Simulation summary

| crystal | symmetry | theory | volume of the unit cell [Å³] | number of atoms in the cell |
|---|---|---|---|---|
| Ti2GeO6 | C222 | vdW-DF-cx | 335.8 | 18 |